DFT results

## Nb3Re [Fm-3m]
DFT-PBEsol results
cell volume (16 atoms): 264.6 Å³

## Ni2CuIn [P4/mmm]
r²SCAN+rVV10 results
conventional cell volume (4 atoms): 50.99 Å³

## KBiCd2F8 [Pmmm]
DFT (r2SCAN) results
unit cell volume (12 atoms): 175.4 Å³
volume per atom: 14.62 Å³

## MgGeN2 [R3m]
DFT-PBE results
unit cell volume (hexagonal axes): 147.7 Å³
number of formula units Z: 3

## Tl2Pd3Se4 [Fmmm]
r²SCAN+rVV10 results
volume of the unit cell: 853.2 Å³
number of atoms in the cell: 36

## Y6SnSi2Te3 [C2/m]
r²SCAN+rVV10 results
unit-cell volume (Z = 2): 674.9 Å³
volume per atom: 28.12 Å³

## B4P3Sb [P3m1]
GFN1-xTB (tight binding) results
unit cell volume (Z = 1): 104.7 Å³

## UNi2Sn [Fm-3m]
DFT (r2SCAN) results
unit cell volume (16 atoms): 272.8 Å³
volume per atom: 17.05 Å³

## LuCo2Ge2 [Fmmm]
AM05 results
conventional cell volume (20 atoms): 298.2 Å³
volume per atom: 14.91 Å³

## Cu2ZnGeTe4 [I-42m]
DFT (r2SCAN) results
conventional cell volume: 435.4 Å³
number of atoms in the cell: 16

## AmOS [Cmce]
DFT (r2SCAN) results
unit-cell volume: 425.8 Å³
number of atoms in the cell: 24

## ZrTiW2N2 [Amm2]
r²SCAN+SOC results
unit-cell volume: 157.9 Å³
number of formula units Z: 2
volume per atom: 13.15 Å³

## Ti2WMoCo8 [P3m1]
DFT-PBEsol results
cell volume V (12 atoms): 140.6 Å³

## WMoCrC3 [P3m1]
DFT-PBEsol results
unit cell volume (6 atoms): 57.42 Å³
volume per atom: 9.571 Å³

## Ru6GeSi2 [P-62m]
rVV10 results
volume of the conventional unit cell: 128.0 Å³
number of formula units Z: 1

## Mg4S2SeTe [Amm2]
MS-PBEl results
unit cell volume (16 atoms): 427.1 Å³

## In4B3N6P [R3m]
PET-OMat-S (machine-learned potential) results
unit-cell volume (hexagonal axes, 42 atoms): 527.3 Å³

## Al4CO4 [Cmc21]
rMS-RPBEl results
unit-cell volume: 458.6 Å³
number of atoms in the cell: 36

## Hg2GeF6 [P-1]
DFT (r2SCAN) results
unit cell volume (Z = 1): 150.2 Å³

## Mg6InBi5 [P-1]
r²SCAN+rVV10 results
unit cell volume (Z = 1): 324.8 Å³
volume per atom: 27.07 Å³

## Ge2SiC [R3m]
DFT (LDA) results
unit cell volume (hexagonal axes): 190.4 Å³
number of atoms in the cell: 12
volume per atom: 15.87 Å³

## Ga [P-1]
DFT (LDA) results
unit cell volume (3 atoms): 52.47 Å³

## B2 ScCu [Pm-3m]
AM05 results
cell volume (2 atoms): 32.74 Å³

## SnSi3CGe3 [R3m]
PET-OMat-S (machine-learned potential) results
volume of the unit cell (hexagonal axes): 481.7 Å³
number of atoms in the cell: 24

## Ta4Si3GeS4 [I-42m]
r²SCAN+rVV10 results
unit cell volume: 372.3 Å³
number of atoms in the cell: 24

## IrO2 [P42/mnm]
DFT-PBEsol results
unit-cell volume: 63.06 Å³
number of formula units Z: 2

## Ru
DFT (LDA) results
cell volume V: 26.14 Å³
number of atoms in the cell: 2
volume per atom: 13.07 Å³

## MgGa2Te4 [I-42m]
DFT (r2SCAN) results
cell volume V: 453.2 Å³
number of atoms in the cell: 14

## rock-salt SnSe [Fm-3m]
DFT-PBE results
cell volume (8 atoms): 224.8 Å³
volume per atom: 28.10 Å³

## Ni2SnSb [R-3m]
MACE-MPA-0 (machine-learned potential) results
cell volume (hexagonal axes): 218.5 Å³
number of formula units Z: 3
volume per atom: 18.21 Å³

## CsK2Sc9Te12 [C2/m]
r²SCAN+rVV10 results
cell volume V: 1394 Å³
number of formula units Z: 2

## Cd2B2O5 [P-1]
r²SCAN+rVV10 results
volume of the conventional unit cell (18 atoms): 207.9 Å³